crystal  symmetry  case  method  remark  result
ZnSnSb2  I-42d, no. 122  O substituting for Sb  r2SCAN+rVV10 with HSE06 band edges  -  transition level above valence band (0/-1) 0.02 eV; transition level below conduction band (0/-1) 0.56 eV
alpha-quartz SiO2  P3221  Ga on Si's site  DFT-r2SCAN  -  transition level above valence band (+1/0) -0.18 eV; transition level above valence band (0/-1) 0.79 eV
Bi10O12(SeO4)3  C2, no. 5  Zr substituting for Bi, direct coordinates 0.08 0.5 0.59, Wyckoff symbol 4c  DFT-HSE06  -  transition level above valence band (+1/-1) 2.13 eV; transition level below conduction band (+1/-1) 1.78 eV
Tl3BSe3  P21/m, no. 11  antisite Tl on the Se sublattice, Wyckoff position 2e at (0.31, 0.25, 0.55)  r2SCAN+rVV10 with HSE06 band edges  further charges may be stable  transition level above valence band (+3/+1) 0.46 eV; transition level below conduction band (+3/+1) 0.77 eV; transition level above valence band (+1/0) 1.14 eV; transition level below conduction band (+1/0) 0.10 eV
NdOCl  P4/nmm, no. 129  Cl-site vacancy  DFT-HSE06  further charges may be stable; 4f levels left out  transition level above valence band (+1/0) 4.82 eV; transition level below conduction band (+1/0) 1.25 eV; transition level above valence band (0/-1) 5.34 eV; transition level below conduction band (0/-1) 0.73 eV
CaGeO3 wollastonite  P-1, no. 2  Cl substituting for O, Wyckoff position 2i (0.23, 0.64, 0.54)  r2SCAN with HSE06 band edges  -  transition level above valence band (+1/-1) 3.63 eV; transition level below conduction band (+1/-1) 1.79 eV
BaSi2O2N2  Pbcn, no. 60  vanadium substituting for Si  r2SCAN with HSE06 band edges  -  transition level above valence band (+1/0) 2.49 eV; transition level below conduction band (+1/0) 1.95 eV; transition level above valence band (0/-1) 3.58 eV; transition level below conduction band (0/-1) 0.86 eV
ordered MgSe0.5S0.5  P3m1, no. 156  native Mg interstitial  DFT-HSE06  further charges may be stable  transition level above valence band (+2/+1) 3.14 eV; transition level below conduction band (+2/+1) 0.71 eV; transition level above valence band (+1/0) 3.37 eV; transition level below conduction band (+1/0) 0.48 eV